At the r2SCAN meta-GGA level, Ce<sub>3</sub>NiPt<sub>2</sub>In<sub>3</sub> (space group P-62m, no. 189) shows an electric field gradient V<sub>zz</sub> at Ni of 3.33 ×10²¹ V/m², an electric field gradient asymmetry η at the nickel nucleus of 0.00, a Ni quadrupolar coupling constant C<sub>Q</sub> (absolute value) of 13.1 MHz and a highest-frequency Ni NQR line of 6.53 MHz.
At the r2SCAN + SOC level, CaCu3Ge4O12 (space group Im-3) shows a m<sub>L</sub>(Cu) with spins along the a direction of 0.043 μ_B.
At the r2SCAN+U level, ZnFe<sub>2</sub>O<sub>4</sub> (space group P3m1, no. 156) shows a valence band effective density of states N<sub>v</sub> at 300 K of 7.5e+20 per cm³, a VB1–VB2 splitting in the spin channel of the VBM of 0.00 eV and a splitting between the highest spin-up and highest spin-down valence states of 0.07 eV.
At the r2SCAN meta-GGA level, Ba5Pt2Au (space group Cmcm) shows a distance between the nearest barium and platinum atoms of 3.06 Å and a distance between the nearest barium and gold atoms of 3.24 Å.
According to r2SCAN meta-GGA, YRh<sub>2</sub>Sn (space group Fm-3m, no. 225) has a V/N of 18 Å³/atom.
At the r2SCAN meta-GGA level, Ni3Te2 (space group R32) shows a real dielectric function ε<sub>1</sub>(633 nm) of -6.3 and an ε<sub>2</sub> at 633 nm of 16.
According to r2SCAN meta-GGA, Zn<sub>3</sub>Ga<sub>3</sub>Al (space group P6<sub>3</sub>/m, no. 176) has a plasma frequency of 9.50 eV, a root mean square (RMS) electron velocity on the Fermi surface of 12.7 ×10⁵ m/s, a ρ<sub>0</sub> × λ of 7.25 ×10⁻¹⁶ Ω m², a lowest Drude plasma frequency of 9.39 eV, a maximum Drude plasma frequency of 9.72 eV and a resistivity–mean free path product along the best axis of 6.98 ×10⁻¹⁶ Ω m².
According to r2SCAN meta-GGA, Ba<sub>2</sub>Pd (space group I4<sub>1</sub>/amd, no. 141) has a plasma frequency of 2.06 eV, a root mean square (RMS) electron velocity on the Fermi surface of 3.51 ×10⁵ m/s, a ρ<sub>0</sub> × λ of 43.8 ×10⁻¹⁶ Ω m², a lowest Drude plasma frequency of 1.97 eV, a maximum Drude plasma frequency of 2.23 eV and a resistivity–mean free path product along the best axis of 34.9 ×10⁻¹⁶ Ω m².
According to r2SCAN with HSE06 band edges, Se<sub>Zn</sub> in ordered ZnSe<sub>0.8</sub>S<sub>0.2</sub> (space group R3m, no. 160) (3a site, fractional coordinates 0, 0, 0.6, growth limit where the defect forms most readily) has a formation energy for E<sub>F</sub> in the middle of the band gap of 1.81 eV.
At the r2SCAN meta-GGA level, KSbO3-type Bi<sub>3</sub>Ru<sub>3</sub>O<sub>11</sub> shows a mean atomic spin moment of ruthenium including its induced spin density of 0.90 μ_B.
According to r2SCAN meta-GGA, Cu<sub>2</sub>AgNi<sub>3</sub>O<sub>6</sub> (space group C2/m, no. 12) (remark: doubtful) has a DOS near E<sub>F</sub> (about ±0.4 eV) of 0.144 states/eV per atom, a near-E<sub>F</sub> spin polarization of 64.88 %, a Γ-point frequency of the computational cell's topmost phonon branch of 524.5 cm⁻¹ and a maximum site-projected spin moment of 1.560 μ_B.
According to r2SCAN meta-GGA, Sr<sub>2</sub>Zn(OH)<sub>6</sub> (space group P2<sub>1</sub>/c, no. 14) has an E<sub>hull</sub> of 0.0 meV/atom, an energy of cohesion of 4.16 eV/atom and a mass per unit volume of 3.98 g cm⁻³.